Computed values

Crystal & Space group & Theory & Remark & Pugh's ratio B/G & Longitudinal sound velocity v_L [km s⁻¹] & Transverse sound velocity [km s⁻¹] & Average speed of sound [km s⁻¹] & Debye temperature θ_D [K] & κ_ph,min [W/m-K] \\
\hline
Zr2TiPt4Sb4 & No. 121 & r²SCAN & - & 2.39 & 4.44 & 2.30 & 2.57 & 271 & 0.63 \\
Y3RhO6 & No. 148 & r²SCAN & - & 2.92 & 6.28 & 3.05 & 3.42 & 427 & 1.2 \\
BaCuAsF & No. 129 & r²SCAN & metallic, and in good metals electrons carry most of the heat & 1.99 & 4.16 & 2.28 & 2.54 & 277 & 0.65 \\
Ba4In2O & No. 141 & r²SCAN & metallic, and in good metals electrons carry most of the heat & 1.82 & 3.14 & 1.77 & 1.97 & 182 & 0.36 \\
Rh2GaAl8 & No. 12 & r²SCAN & metallic, and in good metals electrons carry most of the heat & 1.94 & 6.57 & 3.63 & 4.05 & 484 & 1.2 \\
LiIr3 & Imm2 & r²SCAN & metallic, and in good metals electrons carry most of the heat & 2.15 & 4.93 & 2.64 & 2.95 & 368 & 1.0 \\